Sr4Sb6O19 [I23] | DFT (r2SCAN) | maximum thickness-shear electromechanical coupling coefficient k² 2.7 % | largest effective transverse piezoelectric coefficient of a clamped film 0.44 C/m2 | maximum piezoelectric energy-harvesting figure of merit (FOM) 2.0 GPa
tetragonal Ir5Ta4Sb5 [I-4] | DFT (r2SCAN) | maximum thickness-shear electromechanical coupling coefficient k² 0.8 % | largest effective transverse piezoelectric coefficient of a clamped film 0.40 C/m2 | maximum piezoelectric energy-harvesting figure of merit (FOM) 0.82 GPa